DFT results

Calculations on Ni12AlAs3 in P4/mmm with r²SCAN yield a 3d orbital population per Ni atom (occupied states) of 8.9, an occupied Ni 3d band centre relative to EF of -2.14 eV, a 3p orbital population per Al atom (occupied states) of 2.4, an occupied Al 3p band centre relative to EF of -4.43 eV, a 4s orbital population per As atom (occupied states) of 1.7 and an occupied As 4s band centre relative to EF of -12.84 eV. Calculations on Rb2TlAs in P2_1/m with r2SCAN+rVV10 yield a mh at 19° to [100] of 0.87 m₀, an effective hole mass parallel to b of 1.7 m₀ and a hole effective mass at 19° from the c* axis of 5.5 m₀. With r²SCAN, we obtain for Dy4Ni2InGe4 in C2/m a magnitude of the In quadrupole coupling constant of 154 MHz and a highest NQR transition frequency for In of 25.0 MHz. With r2SCAN+rVV10, we obtain for HoTe2O5Cl in P-1 a K/G of 1.78, a speed of longitudinal sound waves of 3.33 km/s, a S-wave velocity VS of 1.89 km/s, an average sound velocity of 2.10 km/s, a characteristic Debye temperature Θ of 247 K and a κ_min of 0.62 W m⁻¹ K⁻¹. With r²SCAN, we obtain for SrMg3Pd2 in P6/mmm a magnitude of the Mg quadrupole coupling constant of 10.2 MHz, a highest NQR transition frequency for Mg of 3.06 MHz, a zz component of the Pd electric-field-gradient tensor in its principal axis system of 2.99 ×10²¹ V/m², an asymmetry parameter of the electric field gradient at Pd of 0.00, a magnitude of the Pd quadrupole coupling constant of 47.8 MHz and a highest NQR transition frequency for Pd of 14.3 MHz. Calculations on Rb3AuSn4 in Pmmn with r²SCAN yield an electron effective mass along the c axis of 0.34 m₀, a conduction-band effective mass along a of 0.39 m₀ and an effective mass of electrons along the crystallographic b axis of 1.2 m₀. Calculations on LiCd2IO6 in R-3 with HSE06 yield a theoretical minimum direct band gap of 3.36 eV, a theoretical band-gap energy (incl. SOC) of 3.36 eV and a theoretical direct gap Eg,dir with spin-orbit coupling included of 3.36 eV. With HSE06, we obtain for a Sb atom occupying a Ge lattice site in pseudowollastonite-type BaGeO3 (8f site at (0.12, 0.46, 0.25)) a (+1/0) defect level above the top of the valence band of 3.14 eV, a donor ionization energy (+1/0) of 2.28 eV, an acceptor ionization energy (0/-1) of 3.47 eV and a (0/-1) defect level below the bottom of the conduction band of 1.94 eV. Calculations on a two-dimensional (2D) nanosheet of In2SSe2 in C2/m (layer number N = 1) with LDA yield a cleavage energy Ecl of 0.17 J/m^2. Calculations on the 193Ir Mössbauer spectrum of Mg5Ir in C2/m with r²SCAN yield an Ir isomer shift δ (vs. Ir metal) of -0.09 mm/s. Calculations on C vacancy in ZnC2O4 in P21/c with r2SCAN with HSE06 band edges yield a ZPL position for hole capture by a center of charge -1 of 2.81 eV. With r2SCAN+SOC, we obtain for electrons in RuAsP in Pmn21 (remark: The undoped crystal's own electrons and holes change the coefficient by 10 μV/K or more up to 10¹⁹ per cm³ at 600 K and up to 10²⁰ at 900 K, and the second set's often at heavier doping and lower temperature too. Those values hang on the gap, and on giving electrons and holes the same relaxation time. r2SCAN usually makes a gap too narrow. HSE06 gives these bands a gap of 0.95 eV) a peak τ-scaled power factor σS²/τ at 300 K of 8.7 ×10¹⁰ W/(m K² s), a peak τ-scaled power factor σS²/τ at 600 K of 25 ×10¹⁰ W/(m K² s) and a peak τ-scaled power factor σS²/τ at 900 K of 56 ×10¹⁰ W/(m K² s). As measured, Pt2Si (P-62m) has a density of 16.271 g/cm³ (β, Fe2P type, X-ray density). Calculations on hexagonal Pt2Si with r²SCAN yield a rigidity modulus of 30.5 GPa, a Young's modulus of 87.5 GPa, a Poisson's ratio of 0.43, a volumetric mass density of 15.9 g/cm³, a bulk modulus of elasticity of 216 GPa and a universal elastic anisotropy index of 13. Calculations on Al4As2PSb in I-4 with HISS+SOC yield a V/N of 23.5 Å³ per atom. With r2SCAN+rVV10, we obtain for KI2 in I4/mmm a formation energy of -1.10 eV per atom. Calculations on a Cr atom occupying a Mo lattice site in α-MoO3 (at the chemical potentials of the host's decomposition phases) with r2SCAN+rVV10 with HSE06 band edges yield a formation energy in the +2 charge state with the Fermi level at the valence band maximum of 0.21 eV, a formation energy in the +1 charge state with the Fermi level at the valence band maximum of 0.98 eV, a formation energy in the 0 charge state with the Fermi level at the valence band maximum of 1.44 eV, a formation energy in the -1 charge state with the Fermi level at the valence band maximum of 3.81 eV and a formation energy in the -2 charge state with the Fermi level at the valence band maximum of 7.26 eV.